DFT results

compound & space group & method & remark & result \\
\hline
orthorhombic MgMnB4 & Pbam & r2SCAN with spin–orbit coupling & - & magnetocrystalline anisotropy coefficient 0.034 MJ/m³; E_MCA 0.011 meV per magnetic atom \\
rhombohedral Li4SrBi2 & R-3m & r2SCAN meta-GGA & - & vibrational contribution to the free energy at 50 K 35 meV/atom; vibrational contribution to the free energy at 100 K 30 meV/atom; vibrational contribution to the free energy at 200 K 9 meV/atom; vibrational contribution to the free energy at 298 K -22 meV/atom; vibrational contribution to the free energy at 600 K -158 meV/atom; vibrational contribution to the free energy at 1000 K -397 meV/atom \\
monoclinic LaY2Pd4Ga2 & C2/m & r2SCAN meta-GGA & - & spectral position of the reflectivity minimum 420 nm; R at the reflectance dip 37 % \\
trigonal BaZrAs2O8 & P-3 & MACE-MPA-0+D3(BJ) (machine-learned potential) & without LO-TO splitting & top zone-centre optical mode 893 cm⁻¹ \\
a-La0.7Sc0.3O1.29N0.14 on top of GaN & - & dielectric-dependent PBE0 & a learned potential made the glass & theoretical Eg,ins 3.939 eV \\
triclinic YFeW2O8 & P-1 & r2SCAN meta-GGA & - & mean atomic spin moment of iron including its induced spin density 3.78 Bohr magnetons \\
spinel Co3O4(100) with a tetragonal BaTe3(001) overlayer & - & r2SCAN+rVV10 & - & work of separation 1.41 J/m²; minimum atom–atom distance between film and substrate 2.07 Å; interface dipole -0.54 eV \\
trigonal CaAg2S2 & P-3m1 & PET-MAD-S 1.6 (machine-learned potential) & - & V/N 21 Å³/atom \\
monoclinic Cs3LaSb2Te6 & C2/m & r2SCAN+rVV10 & - & VBM-referenced center of mass of the occupied Sb 5s partial DOS -8.15 eV; 5p-projected electron count per Sb site in the occupied bands 2.6; 5s-projected electron count per Te site in the occupied bands 1.8; VBM-referenced center of mass of the occupied Te 5s partial DOS -10.11 eV; 5p-projected electron count per Te site in the occupied bands 4.7; VBM-referenced center of mass of the occupied Te 5p partial DOS -1.46 eV \\
tetragonal Sr5Pd2Ag & I4/mcm & r2SCAN meta-GGA & - & imaginary part of the interband dielectric function at 0.5 eV 55; imaginary part of the interband dielectric function at 0.75 eV 35; imaginary part of the interband dielectric function at 1 eV 26; imaginary part of the interband dielectric function at 1.25 eV 18; imaginary part of the interband dielectric function at 1.5 eV 17; imaginary part of the interband dielectric function at 2 eV 11 \\
monoclinic Sr3Au4As2 & C2/m & r2SCAN+rVV10 & - & optical absorption per unit volume of a small spherical particle in water between 400 and 700 nm 16 μm²/μm³; optical absorption per unit volume of a small spherical particle in water between 700 and 1350 nm 6.6 μm²/μm³ \\
RbSb5S8 & Cm & an optimally tuned hybrid (PBE-based) & - & optimally tuned short-range exact-exchange fraction 22.5 %; spread Ω of the Wannier function used in the optimal tuning 2.17 Å² \\